Simulation summary

* ordered Ta<sub>1.5</sub>Nb<sub>1.5</sub>CN<sub>2</sub> (P-3m1): GGA-PBEsol volume of the unit cell (12 atoms) 128.3 Å³, volume per atom 10.69 Å³
* SrPbMgH<sub>6</sub> (P3m1): LAK volume of the unit cell (9 atoms) 115.9 Å³
* HgInGaSe<sub>2</sub> (Pmn2<sub>1</sub>): r2SCAN+rVV10 volume of the unit cell 282.5 Å³, number of atoms in the cell 10
* Nb<sub>3</sub>WSi<sub>2</sub>C<sub>6</sub> (P3m1): GGA-PBEsol volume of the unit cell (12 atoms) 149.9 Å³
* In3NbS2 (P-6m2): rev-vdW-DF2 volume of the unit cell 137.5 Å³, number of atoms in the cell 6
* CaLaIn<sub>4</sub> (Imm2): r²SCAN volume of the unit cell 335.5 Å³, number of atoms in the cell 12, volume per atom 27.96 Å³
* CuIr<sub>3</sub> (Cmmm): r²SCAN volume of the unit cell (8 atoms) 109.9 Å³
* NaLiV<sub>2</sub>Se<sub>4</sub> (C2/m): r²SCAN volume of the unit cell 287.4 Å³, number of formula units Z 2
* disilver selenide (Ag<sub>2</sub>Se) (I4/mmm): PBE+D3(BJ) volume of the unit cell (Z = 2) 126.8 Å³
* SnHgSTe (Pmm2): r²SCAN volume of the unit cell (4 atoms) 113.3 Å³
* RbNa<sub>2</sub>CuSe<sub>2</sub> (I4mm): r²SCAN volume of the unit cell (12 atoms) 362.6 Å³
* Ta3Te (Pm-3n): r²SCAN volume of the unit cell (Z = 2) 147.0 Å³